DFT results

compound, symmetry, functional, result
Zr₆IrAs₂, P6̄2m, r2SCAN, EFG tensor eigenvalue V_zz for As -0.78 ×10²¹ V/m²; arsenic electric field gradient (EFG) asymmetry parameter 0.00; As NQCC (absolute value) 5.83 MHz; highest zero-field quadrupole resonance frequency of the As nuclei 2.91 MHz
Ca₂Mg₂In₂N, I4₁/amd, r2SCAN, EFG tensor eigenvalue V_zz for N 3.19 ×10²¹ V/m²; nitrogen electric field gradient (EFG) asymmetry parameter 0.00; N NQCC (absolute value) 1.58 MHz; highest zero-field quadrupole resonance frequency of the N nuclei 1.18 MHz
C₇H₆Cl₂N₂S, P1̄, r2SCAN+rVV10, EFG tensor eigenvalue V_zz for S 21.6 ×10²¹ V/m²; sulfur electric field gradient (EFG) asymmetry parameter 0.42; S NQCC (absolute value) 36.3 MHz; highest zero-field quadrupole resonance frequency of the S nuclei 18.7 MHz
ScIrSi₃, I4mm, r2SCAN, EFG tensor eigenvalue V_zz for Sc 1.34 ×10²¹ V/m²; scandium electric field gradient (EFG) asymmetry parameter 0.00; Sc NQCC (absolute value) 7.14 MHz; highest zero-field quadrupole resonance frequency of the Sc nuclei 1.53 MHz